Simulation summary

MACE-MPA-0 (machine-learned potential) predicts that tetragonal Mg3BeN2O in #123 has a formation energy of -1.39 eV per atom. revPBE gives monoclinic erbium chloride (ErCl3) in #12 (remark: it relaxed far from the starting structure) a formation energy of -2.29 eV per atom. In the lab, it shows a formation enthalpy of -231.8 kcal/mol (298 K, solution calorimetry). PBEsol gives monoclinic V2TaC2 in #15 a formation energy of -0.57 eV per atom. r2SCAN+rVV10 gives monoclinic Nb2MoS6 in #12 a formation energy of -1.05 eV per atom.